Na2 O7 Si3 (No. 14) by r2SCAN => volume of the unit cell 645.6 Å³, number of atoms in the cell 48
V2BO4 (Fd-3m) by PBE => cell volume 464.8 Å³, number of atoms in the cell 56